Computed values

WMoO6 in P4/mmm; PBE; cell volume: 111.6 Å³; number of atoms in the cell: 8; volume per atom: 13.95 Å³
Cd2MgTeS2 in Cc; PET-MAD-S 1.6 (machine-learned potential); conventional cell volume (Z = 4): 657.3 Å³
Bi3AuNi in P2_1/m; r²SCAN+rVV10; unit cell volume (Z = 2): 244.0 Å³
Ruddlesden-Popper Sr2TiO4 in I4/mmm; PW91; cell volume (Z = 2): 195.1 Å³
hexagonal AlCe3; LAK; volume of the conventional unit cell (Z = 2): 242.6 Å³
W2RuSi3 in Pma2; r²SCAN; unit-cell volume (72 atoms): 973.4 Å³
Ag3PSe4 in P21212; r²SCAN+rVV10; cell volume: 392.5 Å³; number of formula units Z: 2; volume per atom: 24.53 Å³
HgZnSe2 in Cm; Stillinger-Weber (force field); cell volume V: 405.0 Å³; number of formula units Z: 4
NiMn2Ca2As3 in P6_3/mmc; r²SCAN; cell volume V: 327.4 Å³; number of atoms in the cell: 16; volume per atom: 20.46 Å³
Cu2CoMo in Amm2; PBE; conventional cell volume: 201.9 Å³; number of atoms in the cell: 16
InGaGe2O7 in Imma; HSE06; unit cell volume (Z = 4): 438.1 Å³
HfNb2C2 in Immm; r²SCAN; unit cell volume: 138.9 Å³; number of formula units Z: 2; volume per atom: 13.89 Å³
GaBe2CuS4 in Pmn2_1; PBE; cell volume V: 267.2 Å³; number of formula units Z: 2; volume per atom: 16.70 Å³
Pd5Co3 in P2/m; MACE-MPA-0 (machine-learned potential) (remark: not the ground state); conventional cell volume: 111.9 Å³; number of atoms in the cell: 8; volume per atom: 13.99 Å³
AlSc3O in Pmmm; rev-vdW-DF2; volume of the conventional unit cell (Z = 1): 85.06 Å³
Gd3Pd2SiAs2 in Cmcm; PBE+U; cell volume (Z = 4): 674.9 Å³